First-principles data

Q: What does DFT (r2SCAN) give for Cd2Zn3Se2Te3 (Cm)?
A: The volume of the unit cell (20 atoms) is 571.5 Å³.

Task: estimate the DFT (r2SCAN) result for FH3KO4P (P2_1/c).
Answer: volume of the unit cell 470.8 Å³ and number of formula units Z 4

Q: What does r²SCAN+rVV10 give for KScSe4 (P4/nbm)?
A: The volume of the unit cell is 296.2 Å³ and the number of formula units Z is 2.

Q: What does DFT-PBEsol give for AlCV2 (R3m)?
A: The volume of the unit cell (hexagonal axes) is 140.3 Å³ and the number of atoms in the cell is 12.

Q: What does PET-OMat-S (machine-learned potential) give for CaGe2IrRu (I-4m2)?
A: The volume of the unit cell (10 atoms) is 184.4 Å³.

Task: estimate the DFT (r2SCAN) result for ordered PdTe0.75Se1.25 (P3m1).
Answer: volume of the unit cell 263.3 Å³, number of atoms in the cell 12 and volume per atom 21.94 Å³

Q: What does MACE-MPA-0 (machine-learned potential) give for Al4CdO8Zn (F-43m)?
A: The volume of the unit cell is 575.2 Å³, the number of atoms in the cell is 56 and the volume per atom is 10.27 Å³.

Task: estimate the DFT (r2SCAN) result for beta-quartz GeO2.
Answer: volume of the unit cell (9 atoms) 147.8 Å³